DFT results

- Na4TlCu3F12 (Im-3, no. 204): r2SCAN+U states at Fermi level with spin-orbit coupling 0.76 per eV per atom
- Mg2Pd4SnBi (R-3m): r2SCAN states at Fermi level with spin-orbit coupling 0.34 per eV per atom
- Ca2Au3Ga4Sn (P-4m2): r2SCAN states at Fermi level with spin-orbit coupling 0.34 per eV per atom
- ScHf2NbC4 (P2/m): r2SCAN states at Fermi level with spin-orbit coupling 0.14 per eV per atom, cohesive energy with spin-orbit coupling 7.51 eV/atom
- Ag3NiSb3S8 (R-3m): r2SCAN states at Fermi level with spin-orbit coupling 0.25 per eV per atom
- MnPt3Cu (Cmcm, no. 63): r2SCAN states at Fermi level with spin-orbit coupling 0.49 per eV per atom, cohesive energy with spin-orbit coupling 4.90 eV/atom
- skutterudite LaOs4As12: r2SCAN states at Fermi level with spin-orbit coupling 0.53 per eV per atom
- Y6Mg23Sn (Fm-3m, no. 225): r2SCAN states at Fermi level with spin-orbit coupling 0.55 per eV per atom
- Ac2Al3Si (Pmm2, no. 25): r2SCAN states at Fermi level with spin-orbit coupling 0.39 per eV per atom
- Hf2NiCu3 (P4mm): r2SCAN states at Fermi level with spin-orbit coupling 0.32 per eV per atom, cohesive energy with spin-orbit coupling 4.96 eV/atom
- Hf6ZrTi2 (P6/mmm, no. 191): r2SCAN states at Fermi level with spin-orbit coupling 0.71 per eV per atom, cohesive energy with spin-orbit coupling 5.62 eV/atom
- Sr6MgAu (Amm2): r2SCAN states at Fermi level with spin-orbit coupling 0.88 per eV per atom